{"compound": "orthorhombic AuSn₄", "space_group": "Ccce", "method": "LDA", "unit cell volume [Å³]": 484.9, "number of atoms in the cell": 20, "volume per atom [Å³]": 24.25}
{"compound": "BiPt2Te3", "space_group": "P-3m1", "method": "r2SCAN+rVV10", "unit cell volume (12 atoms) [Å³]": 304.6}
{"compound": "monoclinic HfNb₂Zr₂N₅", "space_group": "Cm", "method": "PBE", "unit-cell volume [Å³]": 230.3, "number of atoms in the cell": 20, "volume per atom [Å³]": 11.52}
{"compound": "Hf3Ta2Pt3", "space_group": "P63/mcm", "method": "PBE", "cell volume V [Å³]": 301.1, "number of atoms in the cell": 16}
{"compound": "tetragonal CaAg₂Ga₄", "space_group": "I4/mmm", "method": "PET-MAD-S 1.6 (machine-learned potential)", "unit-cell volume (Z = 2) [Å³]": 266.0, "volume per atom [Å³]": 19.00}
{"compound": "hexagonal Zr₅Ir₃Si", "space_group": "P6₃/mcm", "method": "r²SCAN", "volume of the conventional unit cell [Å³]": 336.6, "number of formula units Z": 2}
{"compound": "ZrTiAs", "space_group": "I4/mmm", "method": "MACE-MPA-0 (machine-learned potential)", "volume of the unit cell [Å³]": 210.8, "number of formula units Z": 4, "volume per atom [Å³]": 17.57}
{"compound": "Ag3CuF6", "space_group": "P21/c", "method": "HSE06", "cell volume (Z = 2) [Å³]": 283.2, "volume per atom [Å³]": 14.16}
{"compound": "TaCu", "space_group": "Pnma", "method": "rev-vdW-DF2", "unit cell volume (Z = 4) [Å³]": 119.7}
{"compound": "β-TaNO", "space_group": "P2₁/c", "method": "optB88-vdW", "volume of the unit cell [Å³]": 130.3, "number of formula units Z": 4}
{"compound": "trigonal Sc₆Ag₅AuAl₆", "space_group": "P3", "method": "r2SCAN+D3(BJ)-ATM", "cell volume [Å³]": 330.2, "number of atoms in the cell": 18}
{"compound": "orthorhombic Zr₃BN", "space_group": "Cmcm", "method": "r²SCAN", "cell volume (Z = 4) [Å³]": 300.6, "volume per atom [Å³]": 15.03}
{"compound": "tetragonal SrAl₂Po₄", "space_group": "I422", "method": "HSE06", "cell volume V (14 atoms) [Å³]": 504.3, "volume per atom [Å³]": 36.02}
{"compound": "rhombohedral V₂CN", "space_group": "R3m", "method": "r²SCAN", "unit cell volume (hexagonal axes) [Å³]": 105.6, "number of formula units Z": 3}
{"compound": "orthorhombic Tl₂CuTaSe₄", "space_group": "Fddd", "method": "r2SCAN+rVV10", "volume of the unit cell (64 atoms) [Å³]": 1788, "volume per atom [Å³]": 27.94}
{"compound": "orthorhombic ordered Ba₀.₅Ca₀.₅Cu₂O₄", "space_group": "Cmmm", "method": "r²SCAN", "unit cell volume (28 atoms) [Å³]": 397.0}
{"compound": "monoclinic Au₂Nb₂SeS₅", "space_group": "Cm", "method": "SevenNet-0 (machine-learned potential)", "volume of the unit cell [Å³]": 379.7, "number of formula units Z": 2, "volume per atom [Å³]": 18.99}
{"compound": "monoclinic BeZn₂Hg₂Te₅", "space_group": "Pm", "method": "PBEsol", "cell volume V [Å³]": 585.7, "number of atoms in the cell": 20}
{"compound": "orthorhombic Sc₄CS₂", "space_group": "Cmmm", "method": "optB88-vdW", "unit cell volume [Å³]": 258.0, "number of formula units Z": 2}
{"compound": "rhombohedral NaVO₃", "space_group": "R3c", "method": "r2SCAN+rVV10", "unit cell volume (hexagonal axes) [Å³]": 316.5, "number of formula units Z": 6}
{"compound": "trigonal Sr₆Pt₂Au", "space_group": "P3̄1m", "method": "r²SCAN", "volume of the unit cell (9 atoms) [Å³]": 351.1}
{"compound": "fcc Ag", "method": "PBE", "unit cell volume (4 atoms) [Å³]": 71.41}
{"compound": "hexagonal TaInS₂", "space_group": "P6₃/mmc", "method": "PET-MAD-S 1.6 (machine-learned potential)", "unit cell volume [Å³]": 167.2, "number of formula units Z": 2}
{"compound": "hexagonal LiMo₃S₃", "space_group": "P6₃/m", "method": "r²SCAN", "unit cell volume (Z = 2) [Å³]": 286.3}
{"compound": "monoclinic Ca₃Fe₄TiO₁₂", "space_group": "Cm", "method": "r²SCAN", "volume of the unit cell [Å³]": 422.4, "number of formula units Z": 2, "volume per atom [Å³]": 10.56}
{"compound": "triclinic RbWMoBr₇", "space_group": "P1", "method": "r2SCAN+rVV10", "conventional cell volume [Å³]": 283.2, "number of atoms in the cell": 10}
{"compound": "cubic La₃Tl", "space_group": "Pm3̄m", "method": "HISS", "cell volume (Z = 1) [Å³]": 133.9}
{"compound": "hexagonal Ti₂InN", "space_group": "P6₃/mmc", "method": "r²SCAN", "unit-cell volume (Z = 2) [Å³]": 114.5}
{"compound": "tetragonal Eu₅Si₃H", "space_group": "I422", "method": "r²SCAN", "volume of the conventional unit cell [Å³]": 905.4, "number of formula units Z": 4}
{"compound": "monoclinic WO₃", "space_group": "P2₁/c", "method": "r2SCAN+U", "volume of the unit cell [Å³]": 427.2, "number of atoms in the cell": 32}
{"compound": "Na2PdBr5", "space_group": "P-1", "method": "r2SCAN+rVV10", "cell volume (Z = 2) [Å³]": 445.4}
{"compound": "orthorhombic ZrGa₂", "space_group": "Cmcm", "method": "PBEsol", "unit cell volume [Å³]": 214.4, "number of atoms in the cell": 12}